Within r²SCAN+rVV10, tetragonal cesium iron gold bromide Cs2FeAuBr6 (I4/mmm, #139) is found to have a total magnetic moment of 0.00 μB per formula unit. Within PBE, Ba2Ca3Co9 (R3m) (remark: another spin order may be lower) is found to have a total magnetic moment of 12.00 μB per formula unit. FeCd6 (Cmcm) was studied in PBEsol (remark: another spin order may be lower), where its total magnetic moment equals 1.98 μB per formula unit. hexagonal BaGe3O9Zr (P-6c2, #188) was studied in r2SCAN, where its total magnetic moment equals 0.00 μB per formula unit. LiIr2Be (Fm-3m) was studied in PBE, where its total magnetic moment equals 0.00 μB per formula unit. Within HSE06, tetragonal titanium vanadium oxide TiVO4 (P-421m, #113) (remark: other calculations of this phase find no net moment) is found to have a total magnetic moment of 1.00 μB per formula unit. CaLa2FeO6 (R-3) was studied in PBEsol (remark: another spin order may be lower), where its total magnetic moment equals 2.0 μB per formula unit. NaBa4Lu2ScH6O6 (P4nc) was studied in r2SCAN, where its total magnetic moment equals 0.00 μB per formula unit. trigonal cesium magnesium vanadium chloride Cs2MgVCl6 (P-3m1, #164) was studied in r²SCAN+rVV10, where its total magnetic moment equals 0.00 μB per formula unit. Within r²SCAN+U, tetragonal titanium fluoride TiF3 (I41, #80) is found to have a total magnetic moment of 0.00 μB per formula unit. trigonal tungsten molybdenum rhenium carbide WMo6Re2C9 (P321, #150) was studied in r2SCAN, where its total magnetic moment equals 0.00 μB per formula unit. Within r2SCAN, cubic magnesium indium oxide Mg3InO4 (Pm-3m, #221) is found to have a total magnetic moment of 0.00 μB per formula unit.